DFT results

At the r2SCAN+U level, MnNb2O6 in C2/m shows a distance to the next valence band of its spin of 0.65 eV.
At the r2SCAN+U level, CuGaCrO4 in P4_122 shows a distance to the next valence band of its spin of 0.00 eV.
At the r2SCAN+rVV10 level, Cs5Tc2N6 in C2/c shows a distance to the next valence band of its spin of 0.00 eV.
According to r2SCAN+U, NiTiMoO6 in P4_2nm has a distance to the next valence band of its spin of 0.07 eV.
At the r²SCAN level, Ba2ErCu3O6 in P4/mmm shows a distance to the next valence band of its spin of 0.00 eV.
At the r2SCAN+U level, Li8FeO6 in P-1 shows a distance to the next valence band of its spin of 0.05 eV.
According to r²SCAN, Sr2Cu(OH)6 in P21/c has a distance to the next valence band of its spin of 0.24 eV.
At the r2SCAN+U level, Cu2FeO2(BO3) ludwigite shows a distance to the next valence band of its spin of 0.00 eV.
At the r²SCAN level, Ti2VSe4 in C2/m shows a distance to the next valence band of its spin of 0.01 eV.
At the r²SCAN level, Rb4RhO4 in I4/m shows a distance to the next valence band of its spin of 0.26 eV.
According to r2SCAN+rVV10, GdNHBr in P6_3mc has a distance to the next valence band of its spin of 0.00 eV.
According to r2SCAN+rVV10, Ba2GdGaS5 in P-1 has a distance to the next valence band of its spin of 0.10 eV.
At the r2SCAN+U level, Ce3BiO4Cl4 in Pmm2 shows a distance to the next valence band of its spin of 0.00 eV and a distance to the valence top of the other spin of 2.39 eV.
According to r2SCAN+U, ZnFeO3 in P-1 has a distance to the next valence band of its spin of 0.35 eV.
According to r²SCAN, AgRuO4 in P-1 has a distance to the next valence band of its spin of 0.34 eV.